## La₂PtS (space group R3̄m, no. 166)
r²SCAN+rVV10 results
distance to the convex hull: 98 meV atom⁻¹
energy of cohesion: 6.17 eV atom⁻¹
N(EF): 0.58 per eV per atom
bare Sommerfeld coefficient: 5.48 mJ/(mol K²)
mass per unit volume: 7.83 g/cm³
ΔEf with SOC: -1.738 eV atom⁻¹

## Fe₂Ni₉Ga (space group P4/mmm, no. 123)
r²SCAN results
distance to the convex hull: 0.0 meV atom⁻¹
energy of cohesion: 4.69 eV atom⁻¹
N(EF): 0.49 per eV per atom
bare Sommerfeld coefficient: 13.8 mJ/(mol K²)
mass per unit volume: 8.99 g/cm³